Co$_2$Ca$_2$GeN (Immm, No. 71) | r²SCAN | bulk modulus 85 GPa
L12 Ni3Ge (Pm-3m), +0.8% uniaxial strain along [111] | r²SCAN (remark: without LO-TO splitting) | highest zone-center phonon 298 cm⁻¹
BaAcInS4 (P21/m) | r2SCAN+rVV10 | volume 28.3 Å³ per atom
IrNaCs$_2$H$_6$ (P$\bar{3}$m1, No. 164) | r²SCAN | hole mass (in the ab plane) 12 m_e
I4/mmm In(001) on P-42m AgIn5Se8(001) | r2SCAN+rVV10 with HSE06 band edges (remark: this method failed a lab check: a barrier's change between two metals on one substrate) | electron barrier -0.172 eV | hole barrier 1.35 eV
columbite-type V$_2$MgO$_6$ (Pbcn, No. 60), (010) face, terminated by 2 O, with 2 O, 2 O and MgV$_2$ beneath, from the bulk band edges | r²SCAN | surface ionization energy 8.53 eV
PbMg$_2$Se$_4$ (I$\bar{4}$2m, No. 121) | PET-OMat-S (machine-learned potential) | volume 30.4 Å³ per atom
MgCo$_5$P$_8$O$_{28}$ (P$\bar{1}$, No. 2) | r2SCAN+U | field gradient Vzz (Mg) 5.38 ×10²¹ V/m² | field gradient's asymmetry (Mg) 0.21 | quadrupole coupling size (Mg) 25.9 MHz | highest NQR line (Mg) 7.69 MHz
cubic perovskite NiAgF$_3$ | r2SCAN+U (remark: has imaginary modes) | most imaginary phonon frequency -130 cm-1 | highest phonon frequency 580 cm-1 | highest longitudinal phonon frequency at gamma 560 cm-1
ordered Zr$_{0.5}$Ti$_{0.5}$Rh (P4/mmm, No. 123) | r²SCAN | mean Bader basin volume (Zr) 14.3 Å³ | mean Bader basin volume (Ti) 9.1 Å³ | mean Bader basin volume (Rh) 20.4 Å³
Pb4O2F2IBr (Cmm2) | HSEsol | calculated band gap 2.85 eV
IrTaTi$_2$ (P4$_2$/mmc, No. 131) | r²SCAN | bulk modulus 205 GPa
Pm$\bar{3}$m TmTl(111)/R3m InSe(0001) stack | r2SCAN+rVV10 (remark: this method failed a lab check: work of separation) | work of separation 1.56 J/m²
MoTaSi$_2$P$_2$ (P4mm, No. 99) | PET-OMAD-S (machine-learned potential) | formation energy -0.61 eV per atom
alpha-WC, [0001] axis strained uniaxially by +2.4% | optPBE-vdW | density of states within about 0.2 eV of the Fermi level 0.134 states/eV per atom | energy relative to the unstrained cell 15.55 meV/atom | uniaxial stress, positive in tension 19.31 GPa
GaTi4N3 (P63/mmc) | r²SCAN | rms displacement at 298 K (Ga, c) 0.057 Å | rms displacement at 298 K (Ga, perpendicular to c) 0.090 Å | rms displacement at 298 K (Ti, c) 0.053 Å | rms displacement at 298 K (Ti, perpendicular to c) 0.053 Å | rms displacement at 298 K (N, c) 0.059 Å | rms displacement at 298 K (N, perpendicular to c) 0.057 Å
amorphous HfO$_2$–Ta$_2$O$_5$–Nb$_2$O$_5$–Al$_2$O$_3$ (72.6 mol% HfO$_2$, 14 mol% Ta$_2$O$_5$, 8.3 mol% Nb$_2$O$_5$, 5.1 mol% Al$_2$O$_3$) | r2SCAN+rVV10 (remark: a learned potential made the glass) | density 8.060 g/cm³ | Young's modulus 127.085 GPa | mean coordination of the cations 6.134 | mean bond length 2.048 Å | formation energy -3.386 eV/atom
R$\bar{3}$c Al$_2$O$_3$(11$\bar{2}$3)/F$\bar{4}$3m BN(100) stack | r2SCAN+rVV10 | work of separation 3.17 J/m² | shortest distance across 1.46 Å | interface dipole -1.95 eV
RbAgCl2 (P4/nmm) | r²SCAN | calculated smallest direct gap 3.012 eV
MnCo5Ge3 (P63/mcm) | r²SCAN | formation energy -0.02 eV per atom
Al$_2$Ga$_2$Sb$_2$O$_9$ (Pbam, No. 55) | r²SCAN | mean phonon frequency (Ga) 257 cm-1 | mean phonon frequency (Al) 421 cm-1 | mean phonon frequency (Sb) 168 cm-1 | mean phonon frequency (O) 475 cm-1
Cd$_2$LaNaTe$_2$S$_2$ (R$\bar{3}$m, No. 166) | G0W0 with spin-orbit coupling | calculated band gap 2.56 eV
Mo$_2$TaO$_8$ (Cm, No. 8) | r2SCAN+U and HSE06 | elastic constant (C46) 1.5 GPa
Ni9Ga2Te (P4/mmm) | r²SCAN | interband ε2 (0.5 eV) 45 | interband ε2 (0.75 eV) 59 | interband ε2 (1 eV) 73 | interband ε2 (1.25 eV) 60 | interband ε2 (1.5 eV) 43 | interband ε2 (2 eV) 25
NiGeS$_3$ (C2/m, No. 12) | r2SCAN+rVV10 shifted to the HSE06 gap | refractive index at 589 nm (at 6° from a) 2.59 | refractive index at 589 nm (nearly perpendicular to the ab plane) 2.77 | refractive index at 589 nm (along b) 2.95
PuLi$_5$O$_5$ (C2/m, No. 12) | r2SCAN+U | sizes of spin moments (with spin-orbit coupling, Pu) 2.52 μB
Au$_2$MnCr (I$\bar{4}$m2, No. 119) | r²SCAN | sizes of spin moments (with spin-orbit coupling, Cr) 3.68 μB | sizes of spin moments (with spin-orbit coupling, Mn) 4.09 μB | net spin moment (with spin-orbit coupling) 0.14 μB per formula unit
La3Cu2Cd4 (C2/m) | vdW-DF3-opt2 (remark: doubtful: it includes the strain energy of another functional's geometry) | formation energy -0.28 eV per atom
BaSeO$_3$ (P2$_1$/c, No. 14) | r²SCAN | energy above hull 40 meV/atom | cohesive energy 4.64 eV/atom | density 4.79 g/cm³
WMnYNaO$_6$ (Pc, No. 7) | HSE | calculated least direct gap 3.29 eV | density 6.28 g/cm³ | energy above competing phases 38 meV/atom
TbRbS$_2$ (R$\bar{3}$m, No. 166) | GW (G0W0 from r2SCAN) (remark: 4f levels left out) | calculated band gap 4.00 eV
C8H8BrClO (P21/c) | r2SCAN+rVV10 | electron density of states mass 2.4 m_e | effective density of conduction states at 300 K 9.5e+19 per cm³ | distance to the next conduction band 0.19 eV | hole mass 20 m_e | hole density of states mass 9.6 m_e | effective density of valence states at 300 K 7.4e+20 per cm³